Formula, Symmetry, Method, Formation enthalpy [eV per atom]
orthorhombic Hf2ZrTiN4, Pmmm, r²SCAN, -1.90